{"compound": "YMg4Cu", "space_group": "Cmmm", "method": "r²SCAN", "total spin moment [μB/formula unit]": 0.00}
{"compound": "Mg7MnO8", "space_group": "Fm-3m", "method": "r²SCAN+U", "total spin moment [μB/formula unit]": 0.00}
{"compound": "szomolnokite (FeSO4·H2O)", "space_group": "C2/c", "method": "r²SCAN", "remark": "in its own antiferromagnetic order", "total spin moment [μB/formula unit]": 0.00}
{"compound": "SnEuN2", "space_group": "P3m1", "method": "LAK", "remark": "another spin order may be lower", "total spin moment [μB/formula unit]": 6.67}
{"compound": "La3Se4", "space_group": "I-43d", "method": "GGA-PBE", "total spin moment [μB/formula unit]": 0.00}
{"compound": "Ta3Nb3Ir22", "space_group": "R3", "method": "r²SCAN", "total spin moment [μB/formula unit]": 0.00}
{"compound": "MnPtNi6", "space_group": "P4/mmm", "method": "DFT-LDA", "remark": "another spin order may be lower", "total spin moment [μB/formula unit]": 6.37}
{"compound": "Mn3V2Zr", "space_group": "P4/mmm", "method": "r²SCAN", "total spin moment [μB/formula unit]": 3.49}
{"compound": "CoAs", "space_group": "Pnma", "method": "r²SCAN", "total spin moment [μB/formula unit]": 0.3}
{"compound": "Au2PbBr4", "space_group": "P-1", "method": "r²SCAN+rVV10", "total spin moment [μB/formula unit]": 0.00}
{"compound": "C12H12Br6N6Re", "space_group": "P-1", "method": "r²SCAN+rVV10", "total spin moment [μB/formula unit]": 0.00}
{"compound": "TaRuBa2O6", "space_group": "P4/mmm", "method": "GGA-PBE", "remark": "another spin order may be lower", "total spin moment [μB/formula unit]": 1.06}
{"compound": "CrCsSiO4", "space_group": "Pnma", "method": "PBE+U", "remark": "another spin order may be lower", "total spin moment [μB/formula unit]": 3.00}
{"compound": "CrSrN3", "space_group": "P21/m", "method": "r²SCAN", "total spin moment [μB/formula unit]": 1.0}
{"compound": "Zn11NiLa", "space_group": "C2/m", "method": "r²SCAN", "total spin moment [μB/formula unit]": 0.00}
{"compound": "NaTh3PbAs3", "space_group": "Pm-3m", "method": "r²SCAN", "total spin moment [μB/formula unit]": 0.00}
{"compound": "Fe2Co2Al", "space_group": "R-3m", "method": "PBEsol+SOC", "total spin moment [μB/formula unit]": 7.39}
{"compound": "W3CrSb8", "space_group": "P422", "method": "SCAN", "remark": "not the ground state", "total spin moment [μB/formula unit]": 3.31}
{"compound": "Co6Mn", "space_group": "C2/m", "method": "GGA-PBEsol", "remark": "doubtful; another spin order may be lower", "total spin moment [μB/formula unit]": 5.99}
{"compound": "LaRh2P", "space_group": "Cmcm", "method": "r²SCAN", "total spin moment [μB/formula unit]": 0.00}
{"compound": "Cd2SeS", "space_group": "I-42d", "method": "r²SCAN+rVV10", "total spin moment [μB/formula unit]": 0.00}
{"compound": "IrMn5", "space_group": "C2/m", "method": "GGA-PBEsol", "remark": "not the ground state", "total spin moment [μB/formula unit]": 1.26}
{"compound": "AlV2B2", "space_group": "Cmmm", "method": "r²SCAN", "total spin moment [μB/formula unit]": 2.05}
{"compound": "PtSn2VS8", "space_group": "P2", "method": "PBE+D3(BJ)", "remark": "another spin order may be lower", "total spin moment [μB/formula unit]": 1.09}
{"compound": "mooihoekite (Fe9Cu9S16)", "method": "r²SCAN", "total spin moment [μB/formula unit]": 3.17}
{"compound": "TiPtTe2", "space_group": "P3m1", "method": "r²SCAN+rVV10", "total spin moment [μB/formula unit]": 0.00}
{"compound": "Ba2SrRuS6", "space_group": "R-3", "method": "r²SCAN", "remark": "another spin order may be lower", "total spin moment [μB/formula unit]": 3.94}
{"compound": "CrNaCs2F6", "space_group": "Fm-3m", "method": "HLE17", "total spin moment [μB/formula unit]": 3.0}
{"compound": "AlCe3", "space_group": "P63/mmc", "method": "revTPSS", "total spin moment [μB/formula unit]": 0.8}
{"compound": "Mg7NiO8", "space_group": "Fm-3m", "method": "r²SCAN", "total spin moment [μB/formula unit]": 0.00}
{"compound": "rhombohedral TiCdO3", "method": "r²SCANh", "total spin moment [μB/formula unit]": 0.00}
{"compound": "MoCu2Se4", "space_group": "I-42m", "method": "r²SCAN+D4", "total spin moment [μB/formula unit]": 0.00}